DFT results

Holes in Ag2Al2Se3S in C2 was studied in HSE06 + spin-orbit coupling, where its highest power factor over relaxation time (300 K) equals 21 ×10¹⁰ W/(m K² s), its highest power factor over relaxation time (600 K) equals 35 ×10¹⁰ W/(m K² s) and its highest power factor over relaxation time (900 K) equals 40 ×10¹⁰ W/(m K² s).
Within hybrid DFT (HSE06), α-SrSiO₃ in C2/c, #15 (+2.4% biaxial strain in the (001) plane) is found to have a computed band gap of 6.28 eV.
SnGe2O4 in P42/mbc (at 600 K) was studied in DFT (r2SCAN), where its median free path (heat carriers) equals 41 nm, its median speed (heat carriers) equals 2.7 km/s and its median lifetime (heat carriers) equals 13 ps.
Within r2SCAN+rVV10, monoclinic RbBiCuCl₆ in C2, #5 is found to have a formation energy of -1.31 eV/atom.